Simulation summary

r2SCAN meta-GGA predicts that the (20-21) ordered ScSb0.5P0.5 surface (#194) has a γ_surf of 1.05 J m⁻².

AM05 predicts that YGa2Cu3O6 (#12) (remark: doubtful: it includes the strain energy of another functional's geometry) has an E_f of -1.63 eV/atom.

r2SCAN meta-GGA predicts that Mg2CdHgZnSe5 (#8) has an average volume per atom of 26.6 Å3/atom.

r²SCAN+rVV10 predicts that Rb3U3TiS8 (#166) has a shortest Ti–S distance of 2.61 angstrom, a shortest U–S distance of 2.75 angstrom and a shortest Rb–S distance of 3.28 angstrom.

r2SCAN meta-GGA gives PbCdOS (P63mc) an effective mass of electrons in the (001) plane of 0.37 m_e and a conduction-band effective mass along c of 0.55 m_e.

r²SCAN+U gives ZnFeSi2O6 (#15) an average frequency weighted by the Zn partial VDOS of 186 cm⁻¹, an average frequency weighted by the Fe partial VDOS of 199 cm⁻¹, an average frequency weighted by the Si partial VDOS of 589 cm⁻¹ and an average frequency weighted by the O partial VDOS of 510 cm⁻¹.

DFT-LDA gives the neutral point defect O_i in alamosite (PbSiO3) (60-site supercell, all Δμ = 0 relative to the elemental phases) (remark: doubtful: it includes the strain energy of another functional's geometry) an energy of formation of 1.07 eV.

r²SCAN + spin-orbit coupling predicts that C10H12F6NO2P (#2) has a valence-band spin-splitting energy of 0.00 meV, a valence-band spin-splitting constant of 0.00 eV Å, a conduction-band spin splitting Δc of 0.00 meV and a spin-splitting parameter α of the conduction band of 0.00 eV Å.

PET-OMat-S (machine-learned potential) predicts that MnFeCo6Ga4 (#139) has an average volume per atom of 11.9 Å3/atom.

mBEEF predicts that a neutral H interstitial in BaSbAs2 (C2/m) (32-atom cell) has a N(E) within ~0.4 eV of EF of 0.232 states/eV per atom.

r2SCAN meta-GGA gives ordered HgS0.2Se0.8 (#160) an average volume per atom of 28.8 Å3/atom.

r2SCAN meta-GGA gives Y3GeC (Cmcm) an occupied C 2p band centre relative to EF of -1.96 eV.

HSE06 hybrid DFT gives Al5N2Sb3 (#44) a calculated band gap of 0.00 eV.

r²SCAN shifted to the HSE06 gap gives Rb3Y2PuO6 (#12) a principal refractive index at 589 nm (axis inclined 29° to c) of 1.87, a 589 nm refractive index along an indicatrix axis inclined at 11° to a of 1.98 and a refractive index at 589 nm for light polarized along b of 1.99.

HSE06 hybrid DFT predicts that W_In-F_O in InGaZnO4 (#10) (long-range-ordered alloy) (remark: F_O–W_In(+4) may not be converged) has a (3+/4+) CTL above the VBM of 1.65 eV and a (3+/4+) CTL below the CBM of 1.33 eV.

r²SCAN+rVV10 gives YIn2AlS6 (#15) a distance to the convex hull of 91 meV/atom, an E_coh of 4.41 eV/atom and a ρ_calc of 3.66 g/cm^3.